First-principles data

crystal & symmetry & system & theory & RPA relative energy of the half-Heusler phase [meV atom⁻¹] & abs(ΔE$_{RPA}$) relative to the half-Heusler phase [meV atom⁻¹] \\
\hline
tetragonal NaZnAs & P4/nmm & type: half-Heusler & the RPA on a second structure type (on r2SCAN's orbitals) & 150 & 150 \\